Simulation summary

Q: What does WC give for cubic germanium selenide?
A: The unit-cell volume is 172.7 Å³ and the number of atoms in the cell is 8.

Task: estimate the r2SCAN result for CoRu₃Ga₄ in P4/mmm.
Answer: volume of the unit cell (8 atoms) 104.6 Å³